Calculated properties

Within r²SCAN, ZnInGaSe₂S₂ [C2, monoclinic] (at 600 K) is found to have a frequency at which the normalised accumulated lattice thermal conductivity reaches 50% of 37 cm^-1 and a frequency at which the normalised accumulated lattice thermal conductivity reaches 90% of 67 cm^-1.

monoclinic SmNbO₄ was studied in r²SCAN, where its modulus of elasticity in shear equals 57.0 GPa, its Young's modulus equals 151 GPa, its Poisson's coefficient ν equals 0.32, its crystal density equals 6.57 g/cm^3, its incompressibility K equals 134 GPa and its A_U equals 1.1.

Within r²SCAN, CuMg5O6 [C2/m] is found to have an rms displacement of Cu along the a axis at 298 K of 0.068 Å, a root-mean-square displacement of copper atoms along b at 298 K of 0.060 Å, a √⟨u_c²⟩ of Cu at 298 K of 0.068 Å, an rms displacement of Mg along the a axis at 298 K of 0.068 Å, a root-mean-square displacement of magnesium atoms along b at 298 K of 0.063 Å and a √⟨u_c²⟩ of Mg at 298 K of 0.068 Å.

Within r²SCAN, Cr₃Rh(111) surface [Pm-3n, cubic] (terminated by 3 Cr over Rh) is found to have a work function of 4.0 eV.

Within r²SCAN, La₂AgBiS₅ [Pnma, orthorhombic] is found to have a phonon free energy F_ph(50 K) of 28 meV atom⁻¹, a phonon free energy F_ph(100 K) of 23 meV atom⁻¹, a phonon free energy F_ph(200 K) of 0.0 meV atom⁻¹, a phonon free energy F_ph(298 K) of -34 meV atom⁻¹, a phonon free energy F_ph(600 K) of -179 meV atom⁻¹ and a phonon free energy F_ph(1000 K) of -432 meV atom⁻¹.

Within r²SCAN, Sn₃WO₆ [P1, triclinic] is found to have an electronic contribution to the dielectric constant from r2SCAN of 7.13.

N on C's site next to S on C's site in C [Fd-3m] was studied in r²SCAN, where its metastable (+/0) charge transition level above the VBM equals 3.67 eV.

Within r2SCAN+rVV10, ordered GeTe₀.₇₅S₀.₂₅ [C2/m, monoclinic] is found to have a calculated E_g of 0.0 eV.

Within HSE06, the (001) surface plane of Ni₃Mo₂O₈(TeO₃) [C2/m, monoclinic] (terminated by 2 O over O, from the bulk band edges) is found to have a surface ionization energy of 8.5 eV.

Within r2SCAN+U, MnF2 [Pnma] is found to have a magnetization M of 0.0 Bohr magnetons per atom.

Within HSE06, Pb₃CdSe₄ [C2/m, monoclinic] (remark: without LO-TO splitting) is found to have a highest phonon wavenumber at q = 0 (without LO–TO splitting) of 152 cm^-1.

Within Stillinger-Weber (force field), CdHgZnS3 [P21] is found to have a wavenumber of the lowest-lying optical phonon at the Brillouin zone centre (negative if imaginary) of 70.61 cm^-1.

Within r2SCAN+rVV10 and r2SCAN, Cu₃TaTe₃Se [R3m, rhombohedral] is found to have a highest thickness-shear piezoelectric coupling K² of 0.6 %, a largest thin-film piezoelectric coefficient e_31,f of 0.14 C/m² and a max. energy harvesting FoM of 0.26 GPa.

Electron carriers in HfGeSe [P4/nmm, tetragonal] was studied in r2SCAN + SOC (remark: The undoped crystal's own electrons and holes change the coefficient by 10 μV/K or more up to 10²⁰ per cm³ at 300 K, up to 10²¹ at 600 K and up to 10²¹ at 900 K, and the second set's often at heavier doping and lower temperature too. Those values, of which some even have their sign reversed, hang on the overlap, and on giving electrons and holes the same relaxation time. r2SCAN can close a real gap. HSE06 gives these bands no gap), where its largest ratio of power factor to scattering time at 300 K equals 63 ×10¹⁰ W/(m K² s).

Within r²SCAN, TlSr₂NbO₆ [P2₁/c, monoclinic] is found to have an rms displacement of Tl along the a axis at 298 K of 0.069 Å, a root-mean-square displacement of thallium atoms along b at 298 K of 0.068 Å, a √⟨u_c²⟩ of Tl at 298 K of 0.071 Å, an rms displacement of Sr along the a axis at 298 K of 0.089 Å, a root-mean-square displacement of strontium atoms along b at 298 K of 0.090 Å and a √⟨u_c²⟩ of Sr at 298 K of 0.091 Å.

Within rev-vdW-DF2, CsBaIrH₆ [F-43m, cubic] is found to have a wavenumber of the lowest-lying optical phonon at the Brillouin zone centre (negative if imaginary) of 74.81 cm^-1.

Within r²SCAN, Ti₃WMn₂ [P4/mmm, tetragonal] (remark: metallic, and in good metals electrons carry most of the heat) is found to have a B/G of 1.97, a longitudinal wave velocity of 4.73 km/s, a transverse elastic wave velocity v_t of 2.60 km/s, a mean acoustic wave velocity of 2.90 km/s, a T_Debye of 347 K and an amorphous limit of the lattice thermal conductivity of 0.89 W/m·K.

Within r²SCAN, Ni₃Cu₂Zn₄ [C2/m, monoclinic] is found to have a resistivity–mean free path product along the worst axis of 12.7 ×10⁻¹⁶ Ω m².

Within r²SCAN, La2Pt3 [Immm] is found to have a La 5d PDOS per atom integrated over occupied states of 2.1, a band center ε_5d − E_F of occupied La states of -3.01 eV, a La 4f PDOS per atom integrated over occupied states of 0.2, a band center ε_4f − E_F of occupied La states of -2.54 eV, a Pt 5d PDOS per atom integrated over occupied states of 9.0 and a band center ε_5d − E_F of occupied Pt states of -3.13 eV.

Within r2SCAN+U, Mg4NiO5 [C2/m] (at 300 K) is found to have a κ_lat (a axis) of 25 W/m·K, a phonon thermal conductivity along b of 32 W/m·K and a lattice thermal conductivity along [001] of 22 W/m·K.

Ti₆GaN [R-3, rhombohedral] was studied in LAK, where its N(E) within ~0.2 eV of E_F equals 0.772 states/eV per atom.

Ba3Ca3Cr2N8 [P212121] was studied in r²SCAN, where its a-axis hole effective mass equals 4.2 m_0, its effective hole mass along the crystallographic c axis equals 8.8 m_0 and its hole effective mass along the b axis equals 8.9 m_0.

Within r²SCAN, Mg₂ZrPt₉ [P4/mmm, tetragonal] is found to have a mean Bader basin volume V_Bader of Mg of 5.0 Å^3, a mean Bader basin volume V_Bader of Zr of 11.2 Å^3 and a mean Bader basin volume V_Bader of Pt of 18.3 Å^3.

Within PBEsol + SOC, CaAu [Cmcm, orthorhombic] is found to have a Drude plasma frequency of 4.7 eV, an RMS Fermi speed of 0.51 ×10⁶ m/s, a logarithmic moment ω_ln of the Eliashberg function of 9.6 meV, a λ-weighted rms phonon frequency √⟨ω²⟩ of 13 meV, a λ⟨ω²⟩ of 64 meV² and a phonon energy ħω where cumulative λ(ω) reaches λ/2 of 9.5 meV.